DFT results

In6GaSb7 (space group R3) by GAM -> unit cell volume (hexagonal axes) 1574 Å³, number of formula units Z 3, volume per atom 37.47 Å³
MgZnO2 (magnesium zinc oxide) (space group P3m1) by PBE -> conventional cell volume 49.11 Å³, number of formula units Z 1
MgPb4Te2S2Se (space group C2/m) by r2SCAN+rVV10 -> unit cell volume 562.2 Å³, number of formula units Z 2
Cd4Ta2O9 (space group P-3c1) by HSE06 -> unit cell volume 391.2 Å³, number of formula units Z 2, volume per atom 13.04 Å³
Tl3HgCl5 (thallium mercury chloride) (space group Fm-3m) by r2SCAN+rVV10 -> volume of the unit cell 2597 Å³, number of atoms in the cell 72, volume per atom 36.07 Å³
Ti2Re2S3Te5 (space group P3m1) by r2SCAN+rVV10 -> unit cell volume 281.2 Å³, number of formula units Z 1
Al2AgAuO4 (aluminum silver gold oxide) (space group P-6m2) by r²SCAN -> cell volume (Z = 1) 88.51 Å³, volume per atom 11.06 Å³
(NH4)2Co(H2P2O7)2·2H2O (space group P-1) by r2SCAN+U+rVV10 -> unit cell volume 355.3 Å³, number of formula units Z 1, volume per atom 9.110 Å³
Mg2AgAuIn2Te6 (space group P1) by MACE-MPA-0+D3(BJ) (machine-learned potential) -> unit cell volume 397.5 Å³, number of atoms in the cell 12
C15 ThIr2 by r²SCAN -> unit-cell volume 452.2 Å³, number of formula units Z 8
InGaAs2 (indium gallium arsenide) (space group P3m1) by PBEsol -> unit cell volume 101.8 Å³, number of formula units Z 1
Sb4Te3 (space group R-3m) by r2SCAN+D4 -> unit cell volume (hexagonal axes, Z = 6) 1361 Å³